DFT results

## monoclinic Ti-Ta-Mo compound TiTaMo (C2/m, No. 12)
r²SCAN+rVV10 results
total spin moment: 0.00 μB/formula unit

## L12 TiPd3
r²SCAN results
total spin moment: 0.00 μB/formula unit

## monoclinic gadolinium platinum germanide (GdPt2Ge2) (P21/c, No. 14)
r²SCAN results
total spin moment: 0.00 μB/formula unit

## ThTa26C27 (Fm-3m)
r²SCAN results
total spin moment: 0.00 μB/formula unit

## hexagonal Sc-Rh-Sn compound Sc2Rh3Sn3 (P63/mcm, No. 193)
r²SCAN results
total spin moment: 0.00 μB/formula unit

## FeB4O7 (Cmcm)
r²SCAN results
total spin moment: 0.00 μB/formula unit

## rhombohedral V-Os-Be compound V3Os3Be2 (R32, No. 155)
r²SCAN results
total spin moment: 0.00 μB/formula unit

## monoclinic C12H24MnN6O2S4 (P21/c, No. 14)
PBEsol+SOC results
remark: another spin order may be lower
total spin moment: 5.00 μB/formula unit